With r²SCAN, we obtain for orthorhombic VCrLiS₃ (Fddd, orthorhombic) a total spin moment of 0.00 μB/formula unit.
With r2SCAN+rVV10, we obtain for monoclinic HgSe₃ (C2, monoclinic) a total spin moment of 0.00 μB/formula unit.
Calculations on tetragonal Fe₃B₂ (P4/mbm, tetragonal) with TASK yield a total spin moment of 7.27 μB/formula unit.
Calculations on tetragonal Be₂CdMgS₄ (I4̄, tetragonal) with r²SCAN yield a total spin moment of 0.00 μB/formula unit.
With r²SCAN, we obtain for CuBe2GaS4 (I-42m) a total spin moment of 0.00 μB/formula unit.
With GGA-PBE, we obtain for Ta2NiAl3 (P63/mmc) a total spin moment of 0.00 μB/formula unit.
Calculations on tetragonal Ni₆IrFe (P4/mmm, tetragonal) with WC (remark: another spin order may be lower) yield a total spin moment of 6.95 μB/formula unit.
Calculations on tetragonal VTa₉O₂₅ (I4̄, tetragonal) with HSE yield a total spin moment of 0.00 μB/formula unit.
Calculations on BiAs3O6 (R-3m) with HSE yield a total spin moment of 0.00 μB/formula unit.
Calculations on rhombohedral AgFeCa₂O₆ (R3̄, rhombohedral) with PBEsol+SOC (remark: another spin order may be lower) yield a total spin moment of 3.25 μB/formula unit.
With GGA-PBEsol, we obtain for orthorhombic Ag₈V₅Ti (Amm2, orthorhombic) (remark: doubtful; another spin order may be lower) a total spin moment of 1.52 μB/formula unit.
With GGA-PBEsol, we obtain for trigonal MnHgSSe (P3m1, trigonal) (remark: not the ground state) a total spin moment of 4.98 μB/formula unit.
Calculations on Pt2Sn3 (P63/mmc) with r²SCAN yield a total spin moment of 0.00 μB/formula unit.
Calculations on D03-ordered AlFe₃ with optB86b-vdW yield a total spin moment of 5.89 μB/formula unit.
Calculations on triclinic Al₉Mg₄KSi₉O₃₆ (P1, triclinic) with r²SCAN yield a total spin moment of 0.00 μB/formula unit.
Calculations on La2NiN2 (I4/mmm) with r²SCAN yield a total spin moment of 0.00 μB/formula unit.
Calculations on orthorhombic SiB₃ (Imma, orthorhombic) with r2SCAN+rVV10 yield a total spin moment of 0.00 μB/formula unit.
Calculations on zinc-blende GaN (F-43m) with r²SCAN yield a total spin moment of 0.00 μB/formula unit.
Calculations on trigonal HfPr₃As₂F₇ (P3̄, trigonal) with r²SCAN (remark: 4f moments left out) yield a total spin moment of 0.00 μB/formula unit.
Calculations on pyrochlore Cd₂Sb₂O₇ with HSE yield a total spin moment of 0.00 μB/formula unit.
Calculations on L10 PtFe with PBEsol+SOC yield a total spin moment of 3.18 μB/formula unit.
Calculations on orthorhombic RhVHf₂ (Cmmm, orthorhombic) with GGA-PBEsol (remark: another spin order may be lower) yield a total spin moment of 1.37 μB/formula unit.
Calculations on tetragonal Al₃CoRh₂ (P4/mmm, tetragonal) with DFT-LDA yield a total spin moment of 0.00 μB/formula unit.
With GGA-PBEsol, we obtain for Zr3NbN2 (Amm2) a total spin moment of 0.00 μB/formula unit.